First-principles data

With r²SCAN, we obtain for niobium cobalt boride (Nb₂Co₆B) (Fm3̄m) a unit cell volume of 402.8 Å³, a number of formula units Z of 4 and a volume per atom of 11.19 Å³. Calculations on potassium copper tungsten sulfide (KCu₃WS₄) (P2) with r²SCAN yield a unit cell volume (9 atoms) of 203.7 Å³. Calculations on strontium calcium phosphide (SrCa₂P₂) (P3̄m1) with GGA-PBEsol (remark: doubtful: it relaxed to a cell whose proportions differ from the given one's by over 8%) yield a unit cell volume of 138.9 Å³ and a number of atoms in the cell of 5. With AM05, we obtain for Ga₂TaAsO₈ (Cmmm) a unit cell volume (Z = 2) of 247.3 Å³. With GGA-PBE, we obtain for MgCNi3 (Pm-3m) a unit cell volume (Z = 1) of 56.04 Å³ and a volume per atom of 11.21 Å³. With SevenNet-l3i5 (machine-learned potential), we obtain for orthorhombic platinum silicide (Pnma) a unit cell volume of 123.1 Å³, a number of atoms in the cell of 8 and a volume per atom of 15.39 Å³. With r²SCAN, we obtain for lanthanum ruthenium carbide (LaRuC₂) (Amm2) a unit cell volume (Z = 2) of 121.8 Å³. Calculations on scandium niobium oxide (ScNb₂O₆) (P2₁/c) with SevenNet-l3i5 (machine-learned potential) yield a unit cell volume of 220.9 Å³, a number of atoms in the cell of 18 and a volume per atom of 12.27 Å³. With GGA-PBEsol, we obtain for manganese cobalt oxide (Mn₃CoO₄) (R3̄m) a unit cell volume (hexagonal axes) of 236.1 Å³ and a number of formula units Z of 3. With SevenNet-l3i5 (machine-learned potential), we obtain for TaW₂Mo₈ intermetallic (C2/m) a unit cell volume (Z = 2) of 354.9 Å³. With WC, we obtain for Ca₃AsBrCl₂ (P4/mmm) a unit cell volume of 189.7 Å³ and a number of formula units Z of 1. With r2SCAN+rVV10, we obtain for Y₂TiO₃(O₂)₂ (Pnma) a unit cell volume of 458.8 Å³ and a number of formula units Z of 4.